potassium monophosphide in P2₁2₁2₁, orthorhombic, electrons as charge carriers | r2SCAN + SOC | 600 K Seebeck coefficient when doped to 1e+18 carriers per cubic centimeter: -568 uV/K | 600 K Seebeck coefficient when doped to 1e+19 carriers per cubic centimeter: -371 uV/K | 600 K Seebeck coefficient when doped to 1e+20 carriers per cubic centimeter: -184 uV/K | 600 K Seebeck coefficient when doped to 1e+21 carriers per cubic centimeter: -61 uV/K
MgInAlTe₄ in I4̄, tetragonal | r2SCAN+rVV10 and r2SCAN | 16 component of the elastic stiffness tensor in Voigt notation: 1.5 GPa
Cs2Ac2USe6 in C2/m | r2SCAN+rVV10 | magnetization M: 0.2 Bohr magnetons per atom
Y₄Ni₃Sn in Pmm2, orthorhombic | DFT (r2SCAN) | G-modulus: 19.4 GPa | E-modulus: 53.6 GPa | Poisson ratio: 0.38 | ρ: 6.11 g/cc | hydrostatic bulk modulus: 71.6 GPa | Ranganathan–Ostoja-Starzewski anisotropy index: 2.7
SrAgP in P6₃/mmc, hexagonal | GW (G₀W₀@r2SCAN) | quasi-particle pole strength at the valence band top: 0.76 | Z_CBM: 0.78
InAlGa₂P₃As in Pm, monoclinic | rSCAN | calculated smallest valence-to-conduction band gap at the same k-point: 1.494 eV
ordered Zr₀.₅Ti₁.₅N in Imma, orthorhombic | SevenNet-l3i5 (machine-learned potential) (remark: without LO-TO splitting) | top zone-centre optical mode: 528 1/cm
Pt(PO4)(OH) in P-1 | DFT (r2SCAN) | ΔE_f: -1.4 eV per atom
Sc₄PtGa₃ in Pmm2, orthorhombic | DFT (r2SCAN) | G-modulus: 48.2 GPa | E-modulus: 123 GPa | Poisson ratio: 0.28 | ρ: 6.28 g/cc | hydrostatic bulk modulus: 90.4 GPa | Ranganathan–Ostoja-Starzewski anisotropy index: 1.6
triiron aluminide (101̄0) surface in P6₃/mmc, hexagonal, 8.8 Å thick layer | DFT (PBEsol) | WF: 4.7 eV
La₃Pd₄Cd₄ in Immm, orthorhombic | DFT (r2SCAN) | bulk modulus B: 80 GPa
Ta₂Co₂AlSb in I4̄2d, tetragonal | DFT (r2SCAN) | B/G: 1.75 | speed of longitudinal sound waves: 5.53 km/s | sound velocity v_T (shear mode): 3.15 km/s | average sound velocity: 3.50 km/s | Θ_D: 410 K | κ_min: 1.0 W/(m K)